With PBE, we obtain for BeAgP [P4/nmm] a volume of the unit cell (6 atoms) of 88.32 Å³.
With optB88-vdW, we obtain for In2S2Te [Immm] a cell volume of 284.2 Å³ and a number of atoms in the cell of 10.
With HSE06, we obtain for Si [Cmmm] a volume of the unit cell of 29.65 Å³, a number of atoms in the cell of 2 and a volume per atom of 14.82 Å³.
Calculations on TaGaO4 [Cmmm] with r2SCAN yield a unit cell volume (Z = 2) of 131.3 Å³.